{"formula": "KAg2AsBr6", "sg": "R3", "xc": "r2SCAN+rVV10", "basal-plane hole effective mass [mₑ]": 1.8, "mh* along c [mₑ]": 1.2}
{"formula": "Ra2CdAs2", "sg": "Cmc21", "xc": "r2SCAN+rVV10", "calculated minimum direct band gap with spin-orbit coupling [eV]": 0.41}
{"formula": "Li3LaF6", "sg": "P21/m", "xc": "r2SCAN+U", "net magnetic moment μ [μB/atom]": 0.00}
{"formula": "mitrofanovite Pt3Te4", "sg": "R-3m", "case": "neutral Te vacancy, site 6c at 0 0 0.29, Te-rich", "xc": "r2SCAN+rVV10", "unrelaxed defect formation energy [eV]": 2.39, "change in total magnetization [μ_B]": 0.0}